DFT results

Na2Ca(O2)2 (I-42d)
functional: DFT (r2SCAN)
magnetic moment: 0.00 μB/formula unit

InMnOSe (P4/nmm)
functional: PBEsol+U+SOC
remark: another spin order may be lower
magnetic moment: 4.05 μB/formula unit

CoAl(BO3)2 (R-3)
functional: DFT (r2SCAN)
magnetic moment: 0.00 μB/formula unit

xenotime yttrium orthophosphate (I4_1/amd)
functional: DFT (r2SCAN)
magnetic moment: 0.00 μB/formula unit

Hg3Tl (Pm-3m)
functional: DFT (r2SCAN)
magnetic moment: 0.00 μB/formula unit

LaMnZn2 intermetallic (P4/mmm)
functional: DFT (PBE)
remark: another spin order may be lower
magnetic moment: 3.30 μB/formula unit

potassium lanthanum tantalum oxide K2LaTa2O7 (I4/mmm)
functional: DFT (r2SCAN)
magnetic moment: 0.00 μB/formula unit